DFT results

LiAg3Ru2O6 in C2/m, at 300 K by r2SCAN → κ_lat 9.0 W/(m·K), isotope-pure lattice thermal conductivity (LTC) 9.1 W/(m·K), lattice thermal conductivity at a grain size of 100 nm 5.7 W/(m·K), thermal diffusivity α (lattice only) 3.3 mm²/s, isochoric volumetric heat capacity 2.71 MJ/(m³ K), heat-capacity-weighted anharmonic linewidth-to-frequency ratio in percent 2.1
Cu2HgSnSe4 in Pmn21, at 300 K by r²SCAN+rVV10 → lattice thermal conductivity κ_L in the a direction 1.8 W/(m·K), b-axis lattice thermal conductivity 1.5 W/(m·K), lattice thermal conductivity along the c axis 1.7 W/(m·K)
RuBi4I2 in I4/m, at 600 K by r²SCAN+rVV10 → lattice thermal conductivity along the c axis 0.84 W/(m·K)
MnZrSe3 in P21/m, at 600 K by r²SCAN+rVV10 → κ_lat 0.94 W/(m·K), isotope-pure lattice thermal conductivity (LTC) 0.94 W/(m·K), lattice thermal conductivity at a grain size of 100 nm 0.84 W/(m·K), thermal diffusivity α (lattice only) 0.53 mm²/s, isochoric volumetric heat capacity 1.76 MJ/(m³ K), heat-capacity-weighted anharmonic linewidth-to-frequency ratio in percent 6.7
CsCeCuS3 in Cmcm, at 600 K by r²SCAN+rVV10 → κ_lat 1.1 W/(m·K), isotope-pure lattice thermal conductivity (LTC) 1.1 W/(m·K), lattice thermal conductivity at a grain size of 100 nm 0.97 W/(m·K), thermal diffusivity α (lattice only) 0.72 mm²/s, isochoric volumetric heat capacity 1.55 MJ/(m³ K), heat-capacity-weighted anharmonic linewidth-to-frequency ratio in percent 5.8
MnSO3 in R-3, at 300 K by r²SCAN+U → lattice thermal conductivity κ_L in the a direction 2.2 W/(m·K), b-axis lattice thermal conductivity 2.2 W/(m·K), lattice thermal conductivity along the c axis 2.7 W/(m·K)
α-alane, at 600 K by r2SCAN → κ_lat 30 W/(m·K), isotope-pure lattice thermal conductivity (LTC) 30 W/(m·K), lattice thermal conductivity at a grain size of 100 nm 22 W/(m·K), thermal diffusivity α (lattice only) 9.2 mm²/s, isochoric volumetric heat capacity 3.31 MJ/(m³ K), heat-capacity-weighted anharmonic linewidth-to-frequency ratio in percent 2.7
LaOS in Cmce, at 300 K by r2SCAN → κ_lat 5.8 W/(m·K), isotope-pure lattice thermal conductivity (LTC) 5.8 W/(m·K), lattice thermal conductivity at a grain size of 100 nm 3.9 W/(m·K), thermal diffusivity α (lattice only) 3.1 mm²/s, isochoric volumetric heat capacity 1.86 MJ/(m³ K), heat-capacity-weighted anharmonic linewidth-to-frequency ratio in percent 2.1
gadolinium pyrosilicate (Gd2Si2O7) in P-1, at 300 K by r2SCAN → κ_lat 1.7 W/(m·K), isotope-pure lattice thermal conductivity (LTC) 1.7 W/(m·K), lattice thermal conductivity at a grain size of 100 nm 1.5 W/(m·K), thermal diffusivity α (lattice only) 0.74 mm²/s, isochoric volumetric heat capacity 2.32 MJ/(m³ K), heat-capacity-weighted anharmonic linewidth-to-frequency ratio in percent 2.2
Mg2MnO4 in Cmmm, at 600 K by r²SCAN+U → κ_lat 10 W/(m·K), isotope-pure lattice thermal conductivity (LTC) 10 W/(m·K), lattice thermal conductivity at a grain size of 100 nm 8.3 W/(m·K), thermal diffusivity α (lattice only) 2.8 mm²/s, isochoric volumetric heat capacity 3.67 MJ/(m³ K), heat-capacity-weighted anharmonic linewidth-to-frequency ratio in percent 2.2
RbDy2Cl7 in Pnma, at 300 K by r²SCAN+rVV10 → κ_lat 0.68 W/(m·K), isotope-pure lattice thermal conductivity (LTC) 0.69 W/(m·K), lattice thermal conductivity at a grain size of 100 nm 0.61 W/(m·K), thermal diffusivity α (lattice only) 0.47 mm²/s, isochoric volumetric heat capacity 1.44 MJ/(m³ K), heat-capacity-weighted anharmonic linewidth-to-frequency ratio in percent 6.3
RaAl4S7 in Pmn21, at 300 K by r2SCAN → κ_lat 1.5 W/(m·K), isotope-pure lattice thermal conductivity (LTC) 1.5 W/(m·K), lattice thermal conductivity at a grain size of 100 nm 1.2 W/(m·K), thermal diffusivity α (lattice only) 0.96 mm²/s, isochoric volumetric heat capacity 1.51 MJ/(m³ K), heat-capacity-weighted anharmonic linewidth-to-frequency ratio in percent 1.8